Computed values

Pb2SeTe (space group Imma) was studied in DFT-r2SCAN, where its energy relative to the P4/mmm order equals -13.71 meV/atom.